Simulation summary

Q: What does r²SCAN give for Ni6Ir2Ge (P-1)?
A: The magnetisation is 0.40 T and the spin polarisation at Fermi level is -33 %.

Task: estimate the r²SCAN result for LaPaV2O8 (I-4).
Answer: magnetisation 0.15 T

Q: What does r2SCAN+U give for Rb2CeCrO4 (P-3m1)?
A: The magnetisation is 0.36 T and the spin polarisation at Fermi level is 100 %.

Task: estimate the r2SCAN+U result for NaCaVF6 (P42nm).
Answer: magnetisation 0.19 T

Task: estimate the r2SCAN+U result for Fe3CrSb2(PO4)6 (R3).
Answer: magnetisation 0.050 T

Q: What does r2SCAN+rVV10 give for USnS3 (Pnma)?
A: The magnetisation is 0.17 T and the spin polarisation at Fermi level is 100 %.

Q: What does r²SCAN give for Eu4Pa3O12 (P1)?
A: The magnetisation is 1.07 T and the spin polarisation at Fermi level is 100 %.

Q: What does r²SCAN give for MnAgAu2 (P4/mmm)?
A: The magnetisation is 0.75 T and the spin polarisation at Fermi level is -13 %.

Task: estimate the r²SCAN result for CoIr3 (Pmmn).
Answer: magnetisation 0.63 T and spin polarisation at Fermi level -16 %

Task: estimate the r2SCAN+rVV10 result for K4Ce3HfSe8 (R-3m).
Answer: magnetisation 0.096 T and spin polarisation at Fermi level 79 %

Q: What does r2SCAN+U give for CrAmO4 (I41/amd)?
A: The magnetisation is 0.97 T and the spin polarisation at Fermi level is 100 %.

Q: What does r2SCAN+U give for Na2BiCrF8 (Cmmm)?
A: The magnetisation is 0.20 T.

Task: estimate the r2SCAN+U result for Fe3O2F5 (P21/c).
Answer: magnetisation 0.00 T and lead of parallel spins over the best other order -180 meV per magnetic atom

Q: What does r2SCAN+U+rVV10 give for CrGe2Br6 (C2/m)?
A: The magnetisation is 0.18 T.

Q: What does r²SCAN give for Ni2PdPt3 (P4/mmm)?
A: The magnetisation is 0.48 T and the spin polarisation at Fermi level is -56 %.

Q: What does r2SCAN+U give for Ca2Mn2Si4O11(OH)4·2H2O (C2)?
A: The magnetisation is 0.28 T.